BiSbTe3 [P2/m, #10], Sb-site Sn (Sn_Sb), at the chemical potential limit most favorable to the defect
functional: r²SCAN+rVV10 with HSE06 band edges
formation energy with Fermi level at valence band top (charge 0): 0.26 eV
formation energy with Fermi level at valence band top (charge -1): 0.26 eV

Ca3Ge2P4 [P2_1/c, #14]
functional: r²SCAN+SOC
remark: The undoped crystal's own electrons and holes change the coefficient by 10 μV/K or more up to 10¹⁸ per cm³ at 900 K, and the second set's often at heavier doping and lower temperature too. Those values hang on the gap, and on giving electrons and holes the same relaxation time. r2SCAN usually makes a gap too narrow. HSE06 gives these bands a gap of 1.37 eV
undoped Seebeck coefficient (best conducting, 600 K): -353 μV/K
undoped Seebeck coefficient (best conducting, 900 K): -345 μV/K
undoped Seebeck coefficient (second, 600 K): -265 μV/K
undoped Seebeck coefficient (second, 900 K): -156 μV/K
undoped Seebeck coefficient (third, 600 K): 442 μV/K
undoped Seebeck coefficient (third, 900 K): 211 μV/K